Calculated properties

formula & symmetry & case & method & remark & result \\
\hline
Ca2Fe2Pb2C & C2/m & - & r2SCAN & - & density of states within about 0.2 eV of the Fermi level 0.527 states/eV per atom \\
Fe3Co4Ge2 & P-3m1 & - & HSE06 & - & density of states within about 0.2 eV of the Fermi level 0.175 states/eV per atom; spin polarisation near the Fermi level 7.94 %; largest spin moment on one atom 3.337 μB \\
Hf$_4$TaC$_5$ & I4/m, no. 87 & - & HSE06 & - & density of states within about 0.2 eV of the Fermi level 0.136 states/eV per atom \\
Co$_7$Pt & Fmm2, no. 42 & using the Ru$_7$Pt cell parameters & LAK & - & density of states within about 0.2 eV of the Fermi level 0.788 states/eV per atom; spin polarisation near the Fermi level -68.63 %; largest spin moment on one atom 2.153 μB \\
FeRh$_2$In & P4/mmm, no. 123 & - & PBEsol & - & density of states within about 0.2 eV of the Fermi level 0.840 states/eV per atom; mean Fermi velocity 2.269 10⁵ m/s; spin polarisation near the Fermi level -70.34 %; largest spin moment on one atom 3.233 μB \\
Fe2Co3Ni4 & C2/m & - & TM & - & density of states within about 0.2 eV of the Fermi level 0.763 states/eV per atom; spin polarisation near the Fermi level -59.54 %; largest spin moment on one atom 2.770 μB \\
VOsPt$_2$ & P4/mmm, no. 123 & - & r2SCAN & - & density of states within about 0.2 eV of the Fermi level 0.671 states/eV per atom; mean Fermi velocity 4.778 10⁵ m/s; spin polarisation near the Fermi level 33.37 %; largest spin moment on one atom 1.068 μB \\
Ba$_2$Ag & P$\bar{3}$m1, no. 164 & - & LDA & - & density of states within about 0.2 eV of the Fermi level 0.953 states/eV per atom; mean Fermi velocity 3.853 10⁵ m/s \\
SrAuSn$_2$Ge & I4mm, no. 107 & - & PBEsol & - & density of states within about 0.2 eV of the Fermi level 0.273 states/eV per atom \\
AgCu & R-3m & +1.5% uniaxial strain along [0001], other dimensions held & SCAN+rVV10 & - & density of states within about 0.2 eV of the Fermi level 0.273 states/eV per atom; mean Fermi velocity 12.80 10⁵ m/s; energy relative to the unstrained cell 1.932 meV/atom; uniaxial stress, positive in tension 3.924 GPa \\
Ti2AlN & P63/mmc & -1% uniaxial strain along [1-100] & HISS & - & density of states within about 0.2 eV of the Fermi level 0.335 states/eV per atom; energy relative to the unstrained cell 1.389 meV/atom; uniaxial stress, positive in tension -3.513 GPa \\
TiNbGaAl & Pmmm, no. 47 & biaxial ε$_∥$ = -1%, (100) plane & HSE06 & doubtful: the k-mesh, or the interpolation on it, may be too coarse & density of states within about 0.2 eV of the Fermi level 0.383 states/eV per atom \\
WAl & - & (001) film, about 11 Å thick, with Si for the outermost Al & MS-B86bl & doubtful & density of states within about 0.2 eV of the Fermi level 0.533 states/eV per atom \\
Ru$_2$NiCu$_5$ & P3m1, no. 156 & - & vdW-DF-C09 & - & density of states within about 0.2 eV of the Fermi level 0.836 states/eV per atom \\
Y2FeZnC & P4/mmm & - & PBEsol & - & density of states within about 0.2 eV of the Fermi level 0.409 states/eV per atom; shear modulus (Hill average) 67.15 GPa; Young's modulus (Hill average) 168.7 GPa; elastic constant C11 241.0 GPa; elastic constant C12 27.89 GPa; elastic constant C13 40.17 GPa \\
Zr$_3$Pt$_2$AuAl$_3$(10$\bar{1}$0) surface & P$\bar{6}$2m, no. 189 & slab thickness = 17.7 Å & r2SCAN+SOC & - & density of states within about 0.2 eV of the Fermi level 0.518 states/eV per atom \\
MgLuY & I4mm, no. 107 & using the MgLaY cell parameters & r2SCAN & doubtful: the average over energy may be far from the value at the Fermi level itself, and can even change the other way & density of states within about 0.2 eV of the Fermi level 1.422 states/eV per atom; mean Fermi velocity 2.408 10⁵ m/s \\
CdAg$_3$ & Cmcm, no. 63 & - & SOGGA & - & density of states within about 0.2 eV of the Fermi level 0.220 states/eV per atom; energy relative to the Pm-3m structure 12.49 meV/atom \\
PtIr$_3$Ge$_2$Si$_2$ & Amm2, no. 38 & - & HSE06 & - & density of states within about 0.2 eV of the Fermi level 0.382 states/eV per atom \\
In$_4$AsSb$_3$ & R3m, no. 160 & - & PBEsol & - & density of states within about 0.2 eV of the Fermi level 0.047 states/eV per atom \\
MoAu2Cu & P4mm & - & LDA & - & density of states within about 0.2 eV of the Fermi level 0.543 states/eV per atom \\
LuIr & P6$_3$/mmc, no. 194 & +2.4% uniaxial strain parallel to [0001] & HSE12s & - & density of states within about 0.2 eV of the Fermi level 0.393 states/eV per atom; mean Fermi velocity 4.485 10⁵ m/s; energy relative to the unstrained cell 2.261 meV/atom; uniaxial stress, positive in tension 1.888 GPa \\
ZrZn2Ga & I4/mmm & on the lattice of ZrAu2Ga & r2SCAN+SOC & - & density of states within about 0.2 eV of the Fermi level 0.516 states/eV per atom; mean Fermi velocity 5.255 10⁵ m/s \\
inverse Heusler Fe$_2$CoGe & - & - & WC & - & density of states within about 0.2 eV of the Fermi level 0.456 states/eV per atom; mean Fermi velocity 3.904 10⁵ m/s; spin polarisation near the Fermi level 35.63 %; largest spin moment on one atom 2.598 μB \\